orthorhombic SrMgGa2Si [Imm2] by DFT-r2SCAN → elastic constant (C44) 24.1 GPa, elastic constant (C55) 44.3 GPa, elastic constant (C66) 35.1 GPa
tetragonal CaGeN [P4/nmm] by DFT-r2SCAN → elastic constant (C11) 132 GPa, elastic constant (C12) 61.2 GPa, elastic constant (C13) 37.5 GPa, elastic constant (C33) 293 GPa, elastic constant (C44) 51.6 GPa, elastic constant (C66) 57.7 GPa
La4BiSb3 [I4/mmm] by r2SCAN+rVV10 → elastic constant (C11) 138 GPa, elastic constant (C12) 15.4 GPa, elastic constant (C13) 15.5 GPa, elastic constant (C33) 138 GPa, elastic constant (C44) 21.1 GPa, elastic constant (C66) 21.1 GPa
SrPdCuAl5 [Imm2] by DFT-r2SCAN → elastic constant (C44) 52.5 GPa, elastic constant (C55) 53.6 GPa, elastic constant (C66) 67.7 GPa
monoclinic Ba2AuZn2 [C2/m] by DFT-r2SCAN → elastic constant (C46) -1.0 GPa
monoclinic Ba3ZnSn3 [C2/m] by DFT-r2SCAN → elastic constant (C11) 58.1 GPa, elastic constant (C12) 21.3 GPa, elastic constant (C13) 14.4 GPa, elastic constant (C22) 56.6 GPa, elastic constant (C23) 18.0 GPa, elastic constant (C33) 70.4 GPa
monoclinic Co7Ge3 [C2/m] by DFT-r2SCAN → elastic constant (C11) 287 GPa, elastic constant (C12) 164 GPa, elastic constant (C13) 143 GPa, elastic constant (C22) 307 GPa, elastic constant (C23) 101 GPa, elastic constant (C33) 307 GPa
YCuGa5 [P4/mmm] by DFT-r2SCAN → elastic constant (C11) 139 GPa, elastic constant (C12) 34.6 GPa, elastic constant (C13) 59.0 GPa, elastic constant (C33) 133 GPa, elastic constant (C44) 28.5 GPa, elastic constant (C66) 40.9 GPa